{"formula": "orthorhombic O5 Zr6", "sg": "Imm2, No. 44", "xc": "r2SCAN", "magnetic moment [μB/formula unit]": 0.00}